DFT results

With r2SCAN+rVV10 with HSE06 band edges, we obtain for Cd vacancy in Cd5SeS4 (R3m) (site 3a at 0 0 0, in the growth that favours it most) (remark: further charges may be stable) a midgap formation energy of 1.38 eV.
Calculations on cubic IrP3 (110) with a cubic ZnSe (110) overlayer with r2SCAN+rVV10 yield an ideal work of separation of 1.27 J/m2, a shortest film–substrate distance of 2.34 Å and an interface dipole of 0.521 eV.
Calculations on B6HfO18Sr7 (No. 148) with r2SCAN yield a bulk-to-shear modulus ratio of 1.09, a longitudinal wave speed cL of 4.60 km s⁻¹, a transverse wave speed cT of 2.95 km s⁻¹, an average sound velocity of 3.25 km s⁻¹, a ΘD of 408 K and a minimum lattice contribution to the thermal conductivity of 1.0 W/mK.
Calculations on B2Ir3Na (No. 191) with r2SCAN yield an Ir–B nearest-neighbor distance of 2.16 Å and a minimum Na–Na interatomic distance of 2.85 Å.